Calculated properties

orthorhombic Si3SnSr4 (Pmm2, no. 25) by r²SCAN -> bulk elastic modulus 43 GPa
tetragonal Al4BiP3 (I-42m, no. 121), using the Ga4P3Bi cell parameters by PET-OMAD-S (machine-learned potential) -> bulk elastic modulus 74 GPa
orthorhombic MnO3Tm (Pnma, no. 62) by r2SCAN+U -> bulk elastic modulus 183 GPa
hexagonal AlCOY (P6_3mc, no. 186) by r²SCAN -> bulk elastic modulus 163 GPa
LaRh2Si2N (I4/mmm) by r²SCAN -> bulk elastic modulus 178 GPa
Mg2SiO4 (I-42d) by r²SCAN -> bulk elastic modulus 60 GPa [experiment: Mg2SiO4 (forsterite, Pnma): bulk modulus = 128.2 GPa (adiabatic)]
LuMnO3 (P63cm) by r2SCAN+U -> bulk elastic modulus 175 GPa
triclinic In2O5P (P-1, no. 2) by r²SCAN -> bulk elastic modulus 98 GPa
rhombohedral HgS (R3m, no. 160), using the CdS cell parameters by SOGGA -> bulk elastic modulus 70 GPa [experiment: unstrained HgS (phase not stated): bulk modulus = 68.6 GPa]
trigonal MnTaTe4 (P-3m1, no. 164) by r2SCAN+rVV10 -> bulk elastic modulus 30 GPa
trigonal C6FeN6Sn2 (P-3, no. 147) by r2SCAN+rVV10 -> bulk elastic modulus 23 GPa
hexagonal CaMg7 (P-6m2, no. 187) by r²SCAN -> bulk elastic modulus 34 GPa